Calculated properties

yttrium zirconium oxide Y₂ZrO₅ (No. 62), free carriers (electrons) by r²SCAN + SOC → peak relaxation-time-normalized power factor at 300 K 3.7 ×10¹⁰ W/(m K² s), peak relaxation-time-normalized power factor at 600 K 11 ×10¹⁰ W/(m K² s), peak relaxation-time-normalized power factor at 900 K 19 ×10¹⁰ W/(m K² s)
SrZr(PO4)2 (P-1), Sr vacancy by r²SCAN with HSE06 band edges → E(2-/-) - E_VBM 2.19 eV, E_CBM - E(2-/-) 3.91 eV
magnesium vanadium oxide Mg₂VO₃ (No. 164), at a temperature of 300 K by r²SCAN+U → 50% quantile of the κL-weighted phonon frequency distribution for a 100 nm grain size 222 1/cm, 90% quantile of the κL-weighted phonon frequency distribution for a 100 nm grain size 369 1/cm
lanthanum copper germanide La₂CuGe₂ (No. 12) by r2SCAN → elastic tensor component C44 56.1 GPa, elastic tensor component C55 43.0 GPa, elastic tensor component C66 43.3 GPa, elastic tensor component C15 -13.4 GPa, elastic tensor component C25 2.4 GPa, elastic tensor component C35 -16.4 GPa
copper platinum silicide Cu₂PtSi (No. 71) by r2SCAN → principal EFG component Vzz at the Cu site -1.44 ×10²¹ V/m², EFG asymmetry (Cu) 0.37, size of the Cu NMR quadrupolar coupling CQ 7.68 MHz, highest ν_NQR(Cu) 3.93 MHz, principal EFG component Vzz at the Si site 2.52 ×10²¹ V/m², EFG asymmetry (Si) 0.38
YZnInTe3 (P21/m) by HSE06 → calculated smallest direct band-gap energy Eg,dir 1.20 eV, calculated SOC-corrected band gap 1.03 eV, calculated lowest direct bandgap including spin-orbit interaction 1.11 eV
BaTa4O11 (R32) by HSE06 → calculated electronic band gap 4.82 eV
TiNbCo4Al2 (Pmm2) by PBEsol → lowest optical-branch frequency at the BZ center (negative for an imaginary mode) 126.0 1/cm, e-ph coupling constant 0.369, electron MFP at 300 K 2.164 nm
scheelite-type lead molybdate, free holes by HSE06 + SOC → peak relaxation-time-normalized power factor at 300 K 26 ×10¹⁰ W/(m K² s), peak relaxation-time-normalized power factor at 600 K 48 ×10¹⁰ W/(m K² s), peak relaxation-time-normalized power factor at 900 K 61 ×10¹⁰ W/(m K² s)
Zn₂TeSe (No. 122), neutral point defect Va_Se, at the Se-rich extreme by r²SCAN+rVV10 → unrelaxed formation energy E_f 4.60 eV, net magnetic moment change Δμ 0.0 Bohr magnetons
MgCd3Cl8 (R-3m) by r²SCAN+rVV10 → electron effective mass m* 0.41 m_0
lead formate (No. 19) by r²SCAN+rVV10 → phonon free energy at 50 K 142 meV per atom, phonon free energy at 100 K 140 meV per atom, phonon free energy at 200 K 128 meV per atom, phonon free energy at 298 K 110 meV per atom, phonon free energy at 600 K 27 meV per atom, phonon free energy at 1000 K -126 meV per atom